Calculated properties

PdCo3 [Immm, no. 71]; PBEsol+DMFT; Sommerfeld parameter γ 146.24 mJ/(mol K²)
CdLi2SiO4 [Pmn21, no. 31]; r²SCAN; C_V at 50 K 19.2 J/(mol K); C_V at 100 K 48.0 J/(mol K); C_V at 200 K 104.0 J/(mol K); C_V at 298 K 138.4 J/(mol K); C_V at 600 K 178.4 J/(mol K); C_V at 1000 K 191.2 J/(mol K)
RuSc2Y [P4/mmm, no. 123]; r²SCAN; energy above the convex hull 63 meV atom⁻¹; E_coh per atom 4.94 eV per atom; total DOS at the Fermi energy 0.97 per eV per atom; bare linear specific-heat coefficient γ_b 9.16 mJ/(mol K²); ρ 5.12 g/cm3
RhGaF6 [R-3, no. 148]; r²SCAN; vibrational entropy at 50 K 8.0 J/(mol K); vibrational entropy at 100 K 36.8 J/(mol K); vibrational entropy at 200 K 104.0 J/(mol K); vibrational entropy at 298 K 162.4 J/(mol K); vibrational entropy at 600 K 285.6 J/(mol K); vibrational entropy at 1000 K 383.2 J/(mol K)
W2LuCsO8 [P2/c, no. 13]; r²SCAN; vibrational entropy at 50 K 36 J/(mol K); vibrational entropy at 100 K 96 J/(mol K); vibrational entropy at 200 K 200 J/(mol K); vibrational entropy at 298 K 283 J/(mol K); vibrational entropy at 600 K 461 J/(mol K); vibrational entropy at 1000 K 605 J/(mol K)
RhMg5 [C2/m, no. 12]; r²SCAN; energy above the convex hull 42 meV atom⁻¹; E_coh per atom 2.55 eV per atom; total DOS at the Fermi energy 0.32 per eV per atom; bare linear specific-heat coefficient γ_b 4.50 mJ/(mol K²); ρ 3.20 g/cm3
SnPt2Y [P63/mmc, no. 194]; r²SCAN; C_V at 50 K 46.0 J/(mol K); C_V at 100 K 78.4 J/(mol K); C_V at 200 K 93.6 J/(mol K); C_V at 298 K 96.8 J/(mol K); C_V at 600 K 99.2 J/(mol K); C_V at 1000 K 99.6 J/(mol K)
CsBaP [Pnma], element: Ba; r2SCAN, harmonic; upper bound over lower bound of the lowest forbidden phonon frequency range (DFT-r2SCAN, 1 if there is none) 1.37; DFT-r2SCAN zero point energy 18.2 meV atom⁻¹; phonon entropy at 298 K calculated with r2SCAN 145.8 J/(mol K); centroid of the Ba-projected phonon DOS calculated with r2SCAN 80 cm-1; mean force constant of Ba (r2SCAN) 61 N/m; 1D u_rms(Ba) at 0 K (r2SCAN) 0.0435 Å
In6IrO12 [R-3]; r²SCAN; vibrational entropy at 50 K 30 J/(mol K); vibrational entropy at 100 K 108 J/(mol K); vibrational entropy at 200 K 270 J/(mol K); vibrational entropy at 298 K 405 J/(mol K); vibrational entropy at 600 K 694 J/(mol K); vibrational entropy at 1000 K 925 J/(mol K)
ZrS2 (zirconium disulphide) [P21/m, no. 11]; r²SCAN; lowest q = 0 optical phonon frequency ν_opt (minus sign if imaginary) 112.2 cm-1; coefficient of linear expansion at 300 K averaged over the three principal axes 8.809 ppm/°C; thermodynamic Grüneisen parameter γ_th at 300 K 1.170; isobaric heat capacity at 300 K 67.74 J/(mol K); third-law entropy at 298.15 K 79.68 J/(mol K); vs measured: ZrS2 (P-3m1): linear thermal expansion coefficient 11.7 10⁻⁶/K (300 to 1273 K), heat capacity 68.8 J/(mol K) (298 K), standard entropy 18.7 cal/(mol K) (298 K)
Ti2CO [R3m, no. 160]; r²SCAN; energy above the convex hull 54 meV atom⁻¹; E_coh per atom 6.86 eV per atom; total DOS at the Fermi energy 0.18 per eV per atom; bare linear specific-heat coefficient γ_b 1.72 mJ/(mol K²); ρ 5.12 g/cm3
amorphous NiCuP alloy (atomic ratio Ni:Cu:P = 51:30:19); r²SCAN (remark: a learned potential made the glass); D(E_F) 0.50 per eV per atom; bare Sommerfeld coefficient 1.4 ×10⁻⁴ k_B/K per atom
Nb3Se3S [P63/m, no. 176]; r²SCAN; energy above the convex hull 0.0 meV atom⁻¹; E_coh per atom 5.37 eV per atom; total DOS at the Fermi energy 0.45 per eV per atom; bare linear specific-heat coefficient γ_b 7.35 mJ/(mol K²); ρ 6.21 g/cm3
DyNiB4 [I4/mmm]; r²SCAN; C_V at 50 K 13.8 J/(mol K); C_V at 100 K 36.0 J/(mol K); C_V at 200 K 72.0 J/(mol K); C_V at 298 K 97.2 J/(mol K); C_V at 600 K 130.8 J/(mol K); C_V at 1000 K 142.2 J/(mol K)
AuSn with copper occupying 5 out of 10 gold sites and lead occupying 5 out of 10 tin sites; r²SCAN; volume change vs. the unreacted elements -0.443 %; formation enthalpy ΔH_f -0.0629 eV/atom; energy above the convex hull of competing phases 0.033 eV/atom
Al2Cr3TiC2 [P3m1, no. 156]; r²SCAN; energy above the convex hull 96 meV atom⁻¹; E_coh per atom 4.98 eV per atom; total DOS at the Fermi energy 0.37 per eV per atom; bare linear specific-heat coefficient γ_b 7.04 mJ/(mol K²); ρ 4.93 g/cm3